Simulation summary

We ran r2SCAN with HSE06 band edges on a Si_Ga center in In3GaO6 [Ia-3] (at the defect's most favorable μ limit) (remark: further charges may be stable) and found that its formation energy E_f of the defect with charge +1 for a Fermi level at the top of the valence band is -1.63 eV and its formation energy E_f of the defect with charge 0 for a Fermi level at the top of the valence band is 1.09 eV. When CrRu2Zn [P4/mmm] is calculated with r2SCAN+SOC, the MAE/V is 1.33 MJ/m³, the magnetic anisotropy energy (MAE) is 0.44 meV per magnetic atom, the μ₀H_a is 15 T, the magnetic hardness parameter κ is 5.98, the theoretical maximum energy product is 9 kJ/m³ and the spin-only saturation magnetization μ₀M_s is 0.22 T. When the (102) surface of Mg3ZnO4 [Pmmm] (Mg3ZnO4-terminated, with Mg3ZnO4 beneath, from the bulk band edges) is calculated with HSE, the E_vac − E_CBM is 0.8 eV. We ran r²SCAN on MgZn3S3Se [Amm2] and found that its a-axis length is 3.905 angstrom, its lattice constant b is 7.822 angstrom, its c-axis length is 11.06 angstrom, its crystallographic density D_x is 3.888 g cm⁻³, its mean nearest-neighbour distance is 2.358 angstrom and its mean bond length at the S site for 4-fold coordination is 2.375 angstrom. We ran r²SCAN on ScAl2B6 [P6/mmm] and found that its shear modulus is 149 GPa, its tensile modulus is 358 GPa, its lateral contraction ratio ν is 0.20, its crystallographic density D_x is 3.38 g cm⁻³, its bulk modulus under hydrostatic loading is 192 GPa and its universal anisotropy is 1.3. We ran r2SCAN+U on BaMn2O4 [P21/c] and found that its net magnetic moment μ is 0.0 μB per atom. When Ba3Lu2TcO9 [P-3m1] is calculated with r²SCAN, the Bader partial charge averaged over Ba sites is 1.59 e, the Bader partial charge averaged over Lu sites is 2.15 e, the Bader partial charge averaged over Tc sites is 2.54 e and the Bader partial charge averaged over O sites is -1.29 e. When Cu2CdSiTe2Se2 [C2] is calculated with r2SCAN+rVV10, the net magnetic moment μ is 0.0 μB per atom.